Simulation summary

## PuAc2Rb3S6 in C2/m
HSE06 hybrid DFT results
calculated least direct gap: 3.02 eV

## perovskite CuSeO3 in Pnma, at 300 K
r2SCAN meta-GGA results
frequency below which heat is carried (50%): 59 cm-1
frequency below which heat is carried (90%): 161 cm-1